DFT results

We ran r2SCAN on Al₂CTi₆ (Fm3̄m, no. 225) and found that its volume of the conventional unit cell is 556.9 Å³ and its number of formula units Z is 4.